First-principles data

ZrGaSr2S5 (Cmc21) by r2SCAN → cell volume V 828.0 Å³, number of formula units Z 4
Zn3CdS2O2 (Amm2) by SevenNet-l3i5 (machine-learned potential) → cell volume V (16 atoms) 287.0 Å³
BaMg2AsBi (P3m1) by HSE06 → cell volume V 151.8 Å³, number of atoms in the cell 5, volume per atom 30.37 Å³
NiZn2Al (Pm) by r2SCAN → cell volume V 1046 Å³, number of formula units Z 20
BiCuCa (Pnma) by PET-OMat-S (machine-learned potential) → cell volume V (Z = 4) 292.1 Å³
MoLiRbO4 (P31c) by PBEsol → cell volume V 250.6 Å³, number of formula units Z 2, volume per atom 17.90 Å³
Ti2SiGeO8 (I-4m2) by SevenNet-0 (machine-learned potential) → cell volume V 250.1 Å³, number of atoms in the cell 24
PbBi2La (P4/mmm) by MACE-MPA-0 (machine-learned potential) → cell volume V (4 atoms) 126.4 Å³
Sn7Si (P-43m) by PET-OMat-S (machine-learned potential) → cell volume V 275.7 Å³, number of formula units Z 1, volume per atom 34.46 Å³
BiZnSrH (P3m1) by HSE06 → cell volume V 90.56 Å³, number of formula units Z 1
Ga2Ni3Dy (P-62m) by PBE → cell volume V (Z = 3) 271.1 Å³
NbAu3 (P4/mmm) by r2SCAN → cell volume V 69.88 Å³, number of atoms in the cell 4, volume per atom 17.47 Å³